DFT results

a learned potential run on non-crystalline GeAsSe (atomic ratio Ge:As:Se = 21:13:66) finished: mass density = 4.003 g/cm^3, atomic number density = 31.265 atoms/nm³, MCN = 2.559